Calculated properties

| compound | space group | functional | field gradient Vzz (Mn) [×10²¹ V/m²] | field gradient's asymmetry (Mn) | quadrupole coupling size (Mn) [MHz] | highest NQR line (Mn) [MHz] | field gradient Vzz (O) [×10²¹ V/m²] | field gradient's asymmetry (O) |
|---|---|---|---|---|---|---|---|---|
| cubic AgMnO<sub>3</sub> | Im-3, No. 204 | r2SCAN+U | -0.60 | 0.00 | 4.81 | 1.44 | -12.5 | 0.12 |